- orthorhombic Li3NaGe2 in Pnma: r2SCAN meta-GGA Na-site V_zz -0.89 ×10²¹ V/m², quadrupole asymmetry parameter for sodium 0.42, absolute value of eQV_zz/h at the sodium nucleus 2.24 MHz, maximum sodium nuclear quadrupole resonance (NQR) frequency 1.15 MHz
- La3InO6 in Cmc21: r2SCAN meta-GGA P_s 27.0 μC/cm², upper bound on the polarization switching barrier 119 meV/atom, upper limit on the depth of the polar energy well 119 meV/atom, upper bound on the ideal switching field 112 MV/cm, total-energy difference E(nonpolar reference) − E(polar) 119 meV/atom